First-principles data

Within PET-OMat-S (machine-learned potential), In2BP3 (I-4m2) is found to have a volume of the conventional unit cell (Z = 2) of 248.2 Å³.
Within r2SCAN+rVV10, Ge₃STe₄Y₈ (R-3m) is found to have a cell volume (hexagonal axes, 48 atoms) of 1283 Å³.
Within MACE-MPA-0 (machine-learned potential), Pd₂Pt₂Rh (C2/m) is found to have a cell volume of 151.8 Å³ and a number of formula units Z of 2.
AgF₆K₂Ru (Fm-3m) was studied in CHGNet 0.3.0 (machine-learned potential), where its unit cell volume (Z = 4) equals 686.0 Å³.
B₄Cr₃Si (Pmmm) was studied in DFT-r2SCAN, where its cell volume V (Z = 1) equals 66.80 Å³ and its volume per atom equals 8.350 Å³.
Within PET-OMat-S (machine-learned potential), half-Heusler GeHfPt (F-43m) is found to have a volume of the unit cell of 235.3 Å³, a number of formula units Z of 4 and a volume per atom of 19.61 Å³.
Within vdW-DF3-opt2, PdPt₂Se₃Te₃ (R3) is found to have a volume of the conventional unit cell (hexagonal axes) of 606.3 Å³ and a number of atoms in the cell of 27.
Within r2SCAN+rVV10, BiI₂O₂Y (P4mm) is found to have a cell volume V of 144.2 Å³ and a number of atoms in the cell of 6.
BiSbSr₄ (Cmcm) was studied in DFT-PBEsol, where its volume of the conventional unit cell (Z = 4) equals 889.7 Å³.
Within mBEEF, PSc₂Se (P4/mmm) is found to have a cell volume (4 atoms) of 78.81 Å³ and a volume per atom of 19.70 Å³.
Within DFT-r2SCAN, HfLi₂O₄Zn (I-4m2) is found to have a unit cell volume (Z = 2) of 157.6 Å³ and a volume per atom of 9.850 Å³.
Ge₃Mg₂Sr₂ (Cmcm) was studied in DFT-r2SCAN, where its volume of the conventional unit cell (Z = 4) equals 680.4 Å³.